Computed values

Task: estimate the r²SCAN shifted to the HSE06 gap result for NaMnSeS in Pmmn.
Answer: long-wavelength refractive index 2.80, ε∞ 7.84, refractive index n (λ = 589 nm) 3.63, long-wavelength Δn 0.718, optical birefringence at 589 nm 1.908 and absorption threshold for vertical transitions at α = 1 μm⁻¹ 1.50 eV

Q: What does r²SCAN+U shifted to the HSE06 gap give for MnAl6Si4O19 in P21/m?
A: The long-wavelength refractive index is 1.80, the ε∞ is 3.23, the refractive index n (λ = 589 nm) is 1.86, the long-wavelength Δn is 0.095, the optical birefringence at 589 nm is 0.136 and the νd is 12.

Q: What does r²SCAN shifted to the HSE06 gap give for Ca2HgAsP in Cmc21?
A: The long-wavelength refractive index is 3.20, the ε∞ is 10.3, the refractive index n (λ = 589 nm) is 3.77, the long-wavelength Δn is 0.201, the optical birefringence at 589 nm is 0.140 and the absorption threshold for vertical transitions at α = 1 μm⁻¹ is 1.36 eV.

Task: estimate the r²SCAN shifted to the HSE06 gap result for CaSiP2 in P41212, tetragonal.
Answer: long-wavelength refractive index 2.92, ε∞ 8.53, refractive index n (λ = 589 nm) 3.28, long-wavelength Δn 0.029, optical birefringence at 589 nm 0.029 and absorption threshold for vertical transitions at α = 1 μm⁻¹ 2.31 eV

Task: estimate the r²SCAN+rVV10 shifted to the HSE06 gap result for Zr3BrCl7 in P3m1, trigonal.
Answer: long-wavelength refractive index 2.26, ε∞ 5.12, refractive index n (λ = 589 nm) 2.49, long-wavelength Δn 0.396, optical birefringence at 589 nm 0.454 and absorption threshold for vertical transitions at α = 1 μm⁻¹ 1.64 eV

Q: What does r²SCAN shifted to the HSE06 gap give for Lu2WO6 in P212121, orthorhombic?
A: The long-wavelength refractive index is 2.11, the ε∞ is 4.46, the refractive index n (λ = 589 nm) is 2.16, the long-wavelength Δn is 0.035, the optical birefringence at 589 nm is 0.039 and the νd is 31.

Q: What does r²SCAN shifted to the HSE06 gap give for AgCu4(AsO4)3 in C2/c, monoclinic?
A: The long-wavelength refractive index is 1.96, the ε∞ is 3.85, the refractive index n (λ = 589 nm) is 2.03, the long-wavelength Δn is 0.211, the optical birefringence at 589 nm is 0.261 and the νd is 16.

Q: What does r²SCAN shifted to the HSE06 gap + spin-orbit coupling give for KTl2Np3O12 in R-3m, rhombohedral?
A: The long-wavelength refractive index is 2.22, the ε∞ is 4.95, the refractive index n (λ = 589 nm) is 2.43, the long-wavelength Δn is 0.093, the optical birefringence at 589 nm is 0.267 and the absorption threshold for vertical transitions at α = 1 μm⁻¹ is 2.24 eV.

Task: estimate the r²SCAN+rVV10 shifted to the HSE06 gap result for K4Y3NpSe8 in R-3m, rhombohedral.
Answer: long-wavelength refractive index 2.26, ε∞ 5.09, refractive index n (λ = 589 nm) 2.50, long-wavelength Δn 0.176, optical birefringence at 589 nm 0.473 and absorption threshold for vertical transitions at α = 1 μm⁻¹ 2.11 eV

Task: estimate the r²SCAN shifted to the HSE06 gap result for LiBaScSe3 in Cmcm, orthorhombic.
Answer: long-wavelength refractive index 2.50, ε∞ 6.25, refractive index n (λ = 589 nm) 2.73, long-wavelength Δn 0.098, optical birefringence at 589 nm 0.179 and absorption threshold for vertical transitions at α = 1 μm⁻¹ 2.55 eV

Task: estimate the r²SCAN+rVV10 shifted to the HSE06 gap result for Cs2ThBr4Cl2 in C2/m, monoclinic.
Answer: long-wavelength refractive index 1.78, ε∞ 3.18, refractive index n (λ = 589 nm) 1.82, long-wavelength Δn 0.027, optical birefringence at 589 nm 0.032 and νd 33

Q: What does r²SCAN shifted to the HSE06 gap give for CsKF3 in P21/m, monoclinic?
A: The long-wavelength refractive index is 1.53, the ε∞ is 2.36, the refractive index n (λ = 589 nm) is 1.58, the long-wavelength Δn is 0.296, the optical birefringence at 589 nm is 0.388 and the absorption threshold for vertical transitions at α = 1 μm⁻¹ is 3.24 eV.

Task: estimate the r²SCAN shifted to the HSE06 gap result for Sb7O5F11 in C2, monoclinic.
Answer: long-wavelength refractive index 1.86, ε∞ 3.46, refractive index n (λ = 589 nm) 1.90, long-wavelength Δn 0.130, optical birefringence at 589 nm 0.147 and νd 29

Task: estimate the r²SCAN shifted to the HSE06 gap result for ZrNbO4 in Cmmm.
Answer: long-wavelength refractive index 2.86, ε∞ 8.18, refractive index n (λ = 589 nm) 2.04, long-wavelength Δn 1.048, optical birefringence at 589 nm 2.631 and absorption threshold for vertical transitions at α = 1 μm⁻¹ 1.59 eV

Task: estimate the r²SCAN+U shifted to the HSE06 gap result for Rb2LiTiF6 in Immm, orthorhombic.
Answer: long-wavelength refractive index 1.51, ε∞ 2.27, refractive index n (λ = 589 nm) 1.51, νd 80, absorption threshold for vertical transitions at α = 1 μm⁻¹ 3.38 eV and calculated blueshift of the absorption onset from the bandgap 0.16 eV

Task: estimate the r²SCAN+rVV10 shifted to the HSE06 gap result for RbPH in P1, triclinic.
Answer: long-wavelength refractive index 1.86, ε∞ 3.46, refractive index n (λ = 589 nm) 1.95, long-wavelength Δn 0.195, optical birefringence at 589 nm 0.248 and νd 10

Task: estimate the r²SCAN+rVV10 shifted to the HSE06 gap result for Sr7SnP6 in Ibam, orthorhombic.
Answer: long-wavelength refractive index 2.65, ε∞ 7.01, refractive index n (λ = 589 nm) 3.16, long-wavelength Δn 0.152, optical birefringence at 589 nm 0.344 and absorption threshold for vertical transitions at α = 1 μm⁻¹ 1.94 eV

Q: What does r²SCAN shifted to the HSE06 gap + spin-orbit coupling give for BaAg2PbCl6 in R3, rhombohedral?
A: The long-wavelength refractive index is 1.92, the ε∞ is 3.67, the refractive index n (λ = 589 nm) is 1.97, the long-wavelength Δn is 0.056, the optical birefringence at 589 nm is 0.066 and the νd is 24.

Task: estimate the r²SCAN+rVV10 shifted to the HSE06 gap result for Cs6ZnCl8 in R-3, rhombohedral.
Answer: long-wavelength refractive index 1.66, ε∞ 2.76, refractive index n (λ = 589 nm) 1.68, long-wavelength Δn 0.002, optical birefringence at 589 nm 0.003 and νd 45

Q: What does r²SCAN+rVV10 shifted to the HSE06 gap give for TlC6OF5 in P-1, triclinic?
A: The long-wavelength refractive index is 1.79, the ε∞ is 3.22, the refractive index n (λ = 589 nm) is 1.84, the long-wavelength Δn is 0.356, the optical birefringence at 589 nm is 0.393 and the νd is 23.

Q: What does r²SCAN+rVV10 shifted to the HSE06 gap give for CuRe2O8·4H2O in P-1, triclinic?
A: The long-wavelength refractive index is 1.72, the ε∞ is 2.96, the refractive index n (λ = 589 nm) is 1.74, the long-wavelength Δn is 0.038, the optical birefringence at 589 nm is 0.040 and the νd is 50.

Q: What does r²SCAN+rVV10 shifted to the HSE06 gap give for KHgAsCl6 in P312, trigonal?
A: The long-wavelength refractive index is 1.96, the ε∞ is 3.84, the refractive index n (λ = 589 nm) is 2.03, the long-wavelength Δn is 0.035, the optical birefringence at 589 nm is 0.042 and the νd is 18.

Q: What does r²SCAN shifted to the HSE06 gap give for Zn4AsNBr2 in I-4, tetragonal?
A: The long-wavelength refractive index is 2.33, the ε∞ is 5.44, the refractive index n (λ = 589 nm) is 2.51, the long-wavelength Δn is 0.030, the optical birefringence at 589 nm is 0.070 and the absorption threshold for vertical transitions at α = 1 μm⁻¹ is 2.30 eV.

Q: What does r²SCAN+rVV10 shifted to the HSE06 gap give for AgPbUS4 in Imma, orthorhombic?
A: The long-wavelength refractive index is 3.11, the ε∞ is 9.68, the refractive index n (λ = 589 nm) is 3.62, the long-wavelength Δn is 0.289, the optical birefringence at 589 nm is 0.516 and the absorption threshold for vertical transitions at α = 1 μm⁻¹ is 1.27 eV.